DFT results

BaNi<sub>2</sub>In<sub>8</sub>O<sub>15</sub> (space group Cmc2<sub>1</sub>) by r2SCAN+U → EFG tensor eigenvalue V<sub>zz</sub> for Ba -14.7 ×10²¹ V/m², EFG asymmetry parameter η at the Ba site 0.46, abs(C<sub>Q</sub>) for Ba 83.8 MHz, maximum barium nuclear quadrupole resonance (NQR) frequency 43.4 MHz, EFG tensor eigenvalue V<sub>zz</sub> for Ni 1.39 ×10²¹ V/m², EFG asymmetry parameter η at the Ni site 0.80